Computed values

At the r2SCAN+rVV10 level, LaIn2PuTe4 [P2/m, monoclinic] shows an E_hull of 91 meV/atom, an atomization energy per atom of 3.99 eV atom⁻¹, a density ρ of 6.56 g/cc and a formation energy per atom including spin-orbit coupling of -1.061 eV atom⁻¹.

At the r2SCAN+rVV10 level, a (010)-oriented surface of BaSrSnSe4 [Ama2, orthorhombic] (terminated by a half layer of Ba, with Se beneath) shows a displacement of surface barium atoms away from the middle of the slab of -0.45 Å.

At the r²SCAN level, SrAl6 [P4/mmm] shows a formation enthalpy of 0.01 eV atom⁻¹.

At the r²SCAN level, BaPtZn4 [Pmma, orthorhombic] shows a formation enthalpy of -0.39 eV atom⁻¹.

At the r²SCAN level, ScHfFe2 [Fm-3m, cubic] shows a wavelength of the reflectance dip of 440 nm and a reflectivity at the dip of 44 %.

According to r2SCAN with HSE06 band edges, C replacing O in silver tantalate [R-3c, rhombohedral] (remark: further charges may be stable) has a FWHM at 300 K of the luminescence from hole capture by a centre of charge -2 of 0.51 eV.

At the r2SCAN+U+rVV10 level, Cs2CrCl6 [P63mc] shows a Curie point Tc of 9.3 K, a magnetic ordering temperature in the mean-field approximation of 12 K, an asymptotic Curie temperature of 12 K, a magnon bandwidth of 4.4 meV, a magnon stiffness of 25 meV Å² and an exchange stiffness constant of 0.08 pJ/m.

At the HSE level, YScInAl [F-43m, cubic] shows a calculated energy gap of 0.00 eV.

According to r2SCAN+rVV10, amorphous Zr60Hf25Al15 oxide (remark: a learned potential made the glass) has a clamped-ion relative permittivity of 4.37 and a static dielectric constant of 20.1.

According to the study of doping limits (r2SCAN, against HSE06's band edges), ZnAl2Te4 [I-4] has a p-type doping limit above the VBM of 0.53 eV, an n-type doping limit (E_CBM − EF) of 0.64 eV and a doping limit (lesser of n-type and p-type) of 0.53 eV.

According to r2SCAN+U, LiLa2MoO6 [P21/c, monoclinic] has a bulk elastic modulus of 102 GPa.

At the r²SCAN level, Ca2Si5N8 [Cc, monoclinic] shows an electronic dielectric constant of 4.06, an ionic dielectric constant of 6.77, an optical index n of 2.01, a linear birefringence of 0.024, a sub-bandgap reflectance of 0.113 and an optical polarizability of 21.7 Å³ per formula unit.

At the rev-vdW-DF2 level, Pb2SBr2 [Cmcm, orthorhombic] shows a formation enthalpy of -0.93 eV atom⁻¹.

According to r²SCAN, Sc3Sb2Se [Immm, orthorhombic] has a density ρ of 5.32 g/cc, a formation energy with respect to competing phases of 20 meV/atom, an atomization energy per atom of 4.63 eV atom⁻¹ and a density of states at the Fermi level of 0.37 per eV per atom.

At the r2SCAN+D3 level, ZrVCl6 [P-31c, trigonal] shows a shear modulus of 11 GPa and a Young's modulus (Y) of 26 GPa.

At the r²SCAN level, Sr12Cu5In [Immm, orthorhombic] shows an In-site Vzz of 3.39 ×10²¹ V/m², an indium electric field gradient (EFG) asymmetry parameter of 0.39, an In quadrupolar coupling constant CQ (absolute value) of 63.3 MHz and a highest nuclear quadrupole resonance frequency of indium of 10.4 MHz.

At the HSE06+BSE level, ordered Cs0.5Rb0.5IO3 [Pm, monoclinic] shows an exciton binding energy (lowest direct state) of 0.861 eV, a lowest optically allowed excitonic transition energy of 3.470 eV, an onset of the high-absorption region (α ≥ 10/μm) of 3.434 eV, a reflectance at 589 nm of 10.16 % and a RI at 589 nm of 1.936.

According to r2SCAN+U, Li4NiPtO6 [C2, monoclinic] has an electron effective mass mn* (density of states) of 2.5 m_e, an effective conduction band density of states (300 K) of 9.7e+19 cm^-3, an energy separation between the two lowest conduction bands of 0.24 eV, a hole effective mass mp* of 3.2 m_e, a density-of-states mass md* for holes of 3.1 m_e and an effective density of states in the valence band at 300 K of 1.4e+20 cm^-3.

At the r²SCAN level, K4Pd2SO5 [Cm] (remark: doubtful) shows a directional harmonic mean hole mass ⟨1/mh*⟩⁻¹ of 2.003 m_e.

At the r2SCAN+rVV10 level, AgCdSb [F-43m, cubic] shows an unscreened plasma frequency of 5.07 eV, an rms electron group velocity at EF of 9.08 ×10⁵ m/s and an electrical resistivity times electron MFP of 17.9 ×10⁻¹⁶ Ω m².

At the r2SCAN+rVV10 level, MoO2(010) (P21/c) grown on BaSiO3(001) (P212121) (remark: this method failed a lab check: work of separation) shows a work of separation W_sep of 0.85 J m⁻².

At the r2SCAN+U level, SrCrF5 [P212121, orthorhombic] shows a calculated direct gap Eg^dir of 4.05 eV.

According to HSE, Fr2NaMnAs2 [Ibam, orthorhombic] has a calculated energy gap for one spin direction of 1.95 eV.

At the PBE0 level, molybdenum(V) oxide [C2/c, monoclinic] shows a net magnetization of 0.00 Bohr magnetons per atom.

According to r²SCAN, SrS3 [P-421m] has a formation enthalpy of -1.19 eV atom⁻¹.

At the HSE level, Na2Al2O(BO3)2 [P-31c] shows an electronic dielectric constant of 2.34, an optical index n of 1.53, a linear birefringence of 0.079, a sub-bandgap reflectance of 0.044 and an optical polarizability of 11.3 Å³ per formula unit.

According to r2SCAN and r2SCAN+rVV10, TlYTe2 [R-3m, rhombohedral] has an ε(0) of 19.7.

At the r2SCAN+U and HSE06 level, Ca2CoWO6 [R3, rhombohedral] shows an elastic constant C15 of -2.1 GPa.

At the r2SCAN with hybrid band edges level, amorphous Dy2Zn2O5 on GaN (remark: a learned potential made the glass; 4f levels left out) shows a valence band offset (barrier for holes) of 1.002 eV.

According to r2SCAN with HSE06 band edges, P replacing S in Au3SbS3 [R3c, rhombohedral] (under the most favorable growth conditions for the defect) has a ΔHf (EF = E_VBM + Eg/2) of 1.04 eV.

At the mBJ level, ordered AlP0.625As0.375 [Amm2, orthorhombic] (remark: doubtful) shows an effective mass of electrons of 0.36 m_e.

According to vdW-DF3-opt1, YNiB2 [Amm2, orthorhombic] has a volume per atom of 13.3 A^3/atom.